Task: estimate the DFT-r2SCAN result for Mg2Ag5Al3 intermetallic in #12.
Answer: EFG Vzz (Mg) -0.69 ×10²¹ V/m², EFG asymmetry parameter η at the Mg site 0.30, Mg NQCC (absolute value) 3.34 MHz and highest nuclear quadrupole resonance frequency of magnesium 0.986 MHz

Task: estimate the r2SCAN+U+rVV10 result for LiTl2CrBr6 in P21/c.
Answer: EFG Vzz (Li) 0.024 ×10²¹ V/m², EFG asymmetry parameter η at the Li site 0.19, Li NQCC (absolute value) 0.023 MHz, highest nuclear quadrupole resonance frequency of lithium 0.012 MHz, EFG Vzz (Tl) 4.82 ×10²¹ V/m² and EFG asymmetry parameter η at the Tl site 0.53

Task: estimate the DFT-r2SCAN result for ZrAgAl intermetallic in #63.
Answer: EFG Vzz (Al) 1.76 ×10²¹ V/m², EFG asymmetry parameter η at the Al site 0.12, Al NQCC (absolute value) 6.24 MHz and highest nuclear quadrupole resonance frequency of aluminum 1.87 MHz

Task: estimate the DFT-r2SCAN result for K3SiF7 in #127.
Answer: EFG Vzz (Si) 0.28 ×10²¹ V/m² and EFG asymmetry parameter η at the Si site 0.81

Task: estimate the DFT-r2SCAN result for the calcium lanthanum germanide Ca3La2Ge4 in #14.
Answer: EFG Vzz (La) 10.6 ×10²¹ V/m², EFG asymmetry parameter η at the La site 0.29, La NQCC (absolute value) 52.7 MHz and highest nuclear quadrupole resonance frequency of lanthanum 11.2 MHz

Q: What does DFT-r2SCAN give for Ca2Ni4Ge3Si in P-4m2?
A: The EFG Vzz (Ca) is 0.78 ×10²¹ V/m², the EFG asymmetry parameter η at the Ca site is 0.27, the Ca NQCC (absolute value) is 0.772 MHz, the highest nuclear quadrupole resonance frequency of calcium is 0.164 MHz, the EFG Vzz (Si) is -3.57 ×10²¹ V/m² and the EFG asymmetry parameter η at the Si site is 0.00.

Task: estimate the DFT-r2SCAN result for ZrTiCSb in #164.
Answer: EFG Vzz (Zr) 2.98 ×10²¹ V/m², EFG asymmetry parameter η at the Zr site 0.00, Zr NQCC (absolute value) 12.7 MHz, highest nuclear quadrupole resonance frequency of zirconium 3.81 MHz, EFG Vzz (Ti) 1.18 ×10²¹ V/m² and EFG asymmetry parameter η at the Ti site 0.00

Q: What does DFT-r2SCAN give for LaCu2GaAl intermetallic in #119?
A: The EFG Vzz (Al) is -1.88 ×10²¹ V/m², the EFG asymmetry parameter η at the Al site is 0.00, the Al NQCC (absolute value) is 6.66 MHz and the highest nuclear quadrupole resonance frequency of aluminum is 2.00 MHz.

Q: What does DFT-r2SCAN give for GdNi2B2C in #139?
A: The EFG Vzz (Gd) is 14.3 ×10²¹ V/m², the EFG asymmetry parameter η at the Gd site is 0.00, the Gd NQCC (absolute value) is 440 MHz, the highest nuclear quadrupole resonance frequency of gadolinium is 220 MHz, the EFG Vzz (Ni) is 2.71 ×10²¹ V/m² and the EFG asymmetry parameter η at the Ni site is 0.00.

Q: What does DFT-r2SCAN give for the sodium yttrium copper phosphide NaYCu2P2 in #164?
A: The EFG Vzz (Na) is -0.37 ×10²¹ V/m², the EFG asymmetry parameter η at the Na site is 0.00, the Na NQCC (absolute value) is 0.939 MHz, the highest nuclear quadrupole resonance frequency of sodium is 0.469 MHz, the EFG Vzz (Y) is 0.24 ×10²¹ V/m² and the EFG asymmetry parameter η at the Y site is 0.00.

Q: What does DFT-r2SCAN give for MoPt2Cu intermetallic in #123?
A: The EFG Vzz (Cu) is 1.71 ×10²¹ V/m² and the EFG asymmetry parameter η at the Cu site is 0.00.

Q: What does DFT-r2SCAN give for RhPdPt in Pmmn?
A: The EFG Vzz (Rh) is -1.53 ×10²¹ V/m², the EFG asymmetry parameter η at the Rh site is 0.61, the EFG Vzz (Pd) is 0.80 ×10²¹ V/m², the EFG asymmetry parameter η at the Pd site is 0.82, the Pd NQCC (absolute value) is 12.8 MHz and the highest nuclear quadrupole resonance frequency of palladium is 3.50 MHz.

Task: estimate the DFT-r2SCAN result for NiPd4Pt intermetallic in #12.
Answer: EFG Vzz (Ni) 2.67 ×10²¹ V/m², EFG asymmetry parameter η at the Ni site 0.81, Ni NQCC (absolute value) 10.5 MHz and highest nuclear quadrupole resonance frequency of nickel 5.77 MHz

Task: estimate the DFT-r2SCAN result for Ca5SiO4(AsO4)2 in #19.
Answer: EFG Vzz (Si) 1.10 ×10²¹ V/m² and EFG asymmetry parameter η at the Si site 0.97

Q: What does DFT-r2SCAN give for AlHf4N2S in #187?
A: The EFG Vzz (Al) is -4.56 ×10²¹ V/m², the EFG asymmetry parameter η at the Al site is 0.00, the Al NQCC (absolute value) is 16.2 MHz, the highest nuclear quadrupole resonance frequency of aluminum is 4.85 MHz, the EFG Vzz (N) is -0.04 ×10²¹ V/m² and the EFG asymmetry parameter η at the N site is 0.00.

Task: estimate the DFT-r2SCAN result for Nd3Cu4Sn4 intermetallic in #71.
Answer: EFG Vzz (Cu) -1.72 ×10²¹ V/m², EFG asymmetry parameter η at the Cu site 0.67, Cu NQCC (absolute value) 9.17 MHz and highest nuclear quadrupole resonance frequency of copper 4.92 MHz